Se in place of Ge at the interface of NiGe(010) on Ge(001), 1.55×10¹⁴ per cm²
functional: DFT (r2SCAN)
remark: an idealized interface; this method failed its lab check
ΔE vs. main interface site (Ge site, Ge interior): 1.50 eV
energy change on moving the dopant from the main interface site to the Ge lattice site in the seventh atomic layer on the Ge side: 1.36 eV
ΔE (substituting for Ge in Ge atomic layer 3, relative to the main interface site): 0.79 eV
energy at the substitutional site in the second Ge atomic layer relative to the main interface site: 0.19 eV
energy with respect to the main interfacial site when replacing Ge in the first atomic layer of germanium: 0.26 eV
site energy w.r.t. the main interface site (substituting for Ge, 1st NiGe atomic layer): 0.00 eV